Computed values

| crystal | symmetry | system | functional | result | observed |
|---|---|---|---|---|---|
| Hf₂CN | P3̄m1 | - | SevenNet-0 (machine-learned potential) | formation energy -1.3 eV/atom | - |
| Cs₂O₂ | Cmce | - | r²SCAN | density 4.71 g/cm³; energy above competing phases 12 meV/atom; cohesive energy 2.89 eV/atom | Cs2O2 (Immm): density 4.74 g/cm³ (powder, X-ray density) |
| V₃Cd₃RbO₁₁ | P2₁/c | - | HSE | theoretical least direct gap 4.60 eV | - |
| CdHgSTe | P3m1 | (11-20) surface, 8.7 Å film | GGA-PBEsol | theoretical smallest direct gap 1.053 eV | - |